DFT results

Within r²SCAN, Tl3DyAs2O6 in P-3m1 is found to have a formation energy per atom of -1.71 eV per atom. Within r²SCAN+rVV10, C20H16MnN6O10 in P-1 is found to have a formation energy per atom of -0.47 eV per atom. Within GGA-PBEsol, Pd4LiAg2 in Immm is found to have a formation energy per atom of -0.12 eV per atom. BaSrZnSeO6 in F-43m was studied in LAK (remark: doubtful: it includes the strain energy of another functional's geometry), where its formation energy per atom equals -2.01 eV per atom.